DFT results

compound  space group  system  functional  remark  result
trirutile NiTa2O6  -  using the r2SCAN+U-optimized structure  G₀W₀@HSE06  -  calculated band gap 4.84 eV
SnBr4  P2_1/c  -  r2SCAN+rVV10  -  elastic constant (C44) 5.5 GPa; elastic constant (C55) 6.3 GPa; elastic constant (C66) 5.2 GPa; elastic constant (C15) 0.9 GPa; elastic constant (C25) -0.6 GPa; elastic constant (C35) 1.1 GPa
BaLa3Se4  Cmmm  -  r2SCAN+rVV10  -  unscreened plasma energy of free electrons 4.20 eV; least unscreened plasma energy over polarisations 4.05 eV; lowest plasmon 10.86 eV; sunlight absorbed by an opaque piece 52 %; daylight through a 10 nm film 76 %; width of hyperbolic range 0.00 eV
In3Ga4BSb8  P3m1  -  PET-OMAD-S (machine-learned potential)  without LO-TO splitting  top optical phonon 508 cm⁻¹